Simulation summary

When Al4 Cu5 Ir1 (C2/m, no. 12) is calculated with PET-OMat-S (machine-learned potential), the cell volume V is 280.9 Å³ and the number of atoms in the cell is 20.
When Eu4 O5 Sr1 (I4/m, no. 87) is calculated with DFT (r2SCAN), the unit cell volume is 326.4 Å³, the number of atoms in the cell is 20 and the volume per atom is 16.32 Å³.
When rock-salt calcium monoselenide is calculated with DFT (PBEsol), the volume of the conventional unit cell is 202.9 Å³ and the number of formula units Z is 4.
We ran PET-MAD-S 1.6 (machine-learned potential) on Ag1 Al1 Cu1 (P3m1, no. 156) and found that its unit-cell volume (3 atoms) is 44.49 Å³.
When Ba1 K2 O2 (P-3m1, no. 164) is calculated with r2SCAN+rVV10, the volume of the conventional unit cell is 103.7 Å³ and the number of formula units Z is 1.
When As1 Cu1 Rb2 (Cmcm, no. 63) is calculated with DFT (PBE), the volume of the conventional unit cell (16 atoms) is 517.6 Å³ and the volume per atom is 32.35 Å³.
We ran PET-OMAD-S (machine-learned potential) on silicon(IV) oxide (SiO2) (I41/amd, no. 141) and found that its conventional cell volume is 103.5 Å³ and its number of atoms in the cell is 12.
We ran DFT (r2SCAN) on La1 O6 Sn1 Ta1 (P21/c, no. 14) and found that its cell volume V is 477.7 Å³ and its number of atoms in the cell is 36.
We ran DFT (PBEsol) on Sc3AlIn2F14 (Imm2) and found that its cell volume V (40 atoms) is 539.3 Å³ and its volume per atom is 13.48 Å³.
We ran DFT (r2SCAN) on Fe3GaGe2 (P6/mmm) and found that its unit cell volume is 87.18 Å³ and its number of formula units Z is 1.
When chalcopyrite cadmium silicon diarsenide (I-42d, no. 122) is calculated with mBEEF, the unit cell volume (Z = 4) is 382.9 Å³ and the volume per atom is 23.93 Å³.
We ran HISS on Mo13 Ta3 (Pm-3m, no. 221) and found that its unit cell volume (Z = 1) is 251.5 Å³.
We ran SevenNet-l3i5 (machine-learned potential) on Al1 C2 P1 V4 (P-6m2, no. 187) and found that its cell volume is 92.17 Å³ and its number of formula units Z is 1.
When Fe7 Ni5 Pt2 (P4/mmm, no. 123) is calculated with PET-OMat-S (machine-learned potential), the cell volume V (14 atoms) is 169.1 Å³.
When Si3 Sn1 (P-4m2, no. 115) is calculated with DFT (PBEsol), the unit cell volume is 92.90 Å³ and the number of formula units Z is 1.
When Al1 Cr4 Cu1 S8 (F-43m, no. 216) is calculated with DFT (PBE), the unit-cell volume (56 atoms) is 988.7 Å³.
We ran SevenNet-l3i5 (machine-learned potential) on wurtzite indium monoantimonide (P63mc, no. 186) and found that its conventional cell volume (Z = 2) is 146.3 Å³.
When Fe3 Ge1 N1 (P-4m2, no. 115) is calculated with DFT (r2SCAN), the unit cell volume (Z = 1) is 57.45 Å³.
We ran DFT (PBEsol) on Ga1 O6 Pb2 V1 (P4/mmm, no. 123) and found that its cell volume (10 atoms) is 116.3 Å³ and its volume per atom is 11.63 Å³.
We ran DFT (PBEsol) on Pt2AgSn (Fm-3m) and found that its volume of the conventional unit cell (Z = 4) is 265.9 Å³.
When KSrZrNbO6 (P4/nmm) is calculated with DFT (r2SCAN), the unit-cell volume is 272.1 Å³ and the number of atoms in the cell is 20.
We ran PET-OMAD-S (machine-learned potential) on Pd1 V2 (Cmmm, no. 65) and found that its conventional cell volume (Z = 4) is 161.9 Å³.
When NaSr2 (C2/m) is calculated with DFT (r2SCAN), the cell volume V (Z = 4) is 602.4 Å³.
When tantalum monophosphide (TaP) (Fm-3m, no. 225) is calculated with DFT (LDA), the unit cell volume is 123.6 Å³ and the number of formula units Z is 4.
We ran DFT (r2SCAN) on InCl (P-43m) and found that its unit-cell volume is 265.0 Å³, its number of atoms in the cell is 8 and its volume per atom is 33.12 Å³.
We ran DFT (r2SCAN) on As3 Ga1 In5 P3 (P3m1, no. 156) and found that its volume of the conventional unit cell is 313.6 Å³ and its number of atoms in the cell is 12.
When B1 Pd3 Yb1 (Pm-3m, no. 221) is calculated with hybrid DFT (HSE06), the volume of the unit cell is 78.91 Å³, the number of atoms in the cell is 5 and the volume per atom is 15.78 Å³.
When Au3 Ba1 Ca2 (Cmcm, no. 63) is calculated with DFT (PBE), the cell volume (24 atoms) is 693.1 Å³ and the volume per atom is 28.88 Å³.
We ran SevenNet-l3i5 (machine-learned potential) on As1 Ga1 In5 P1 Sb4 (Cm, no. 8) and found that its cell volume V is 777.4 Å³ and its number of formula units Z is 2.
We ran DFT (r2SCAN) on Hf1 In2 Pd1 (P4/mmm, no. 123) and found that its unit cell volume is 77.48 Å³ and its number of atoms in the cell is 4.
When anatase-type tin(IV) oxide (I41/amd, no. 141) is calculated with rigid-ion Morse (force field), the volume of the unit cell (12 atoms) is 158.7 Å³.
When LiCo2Si (Fm-3m) is calculated with r2SCAN-L, the cell volume (Z = 4) is 159.9 Å³.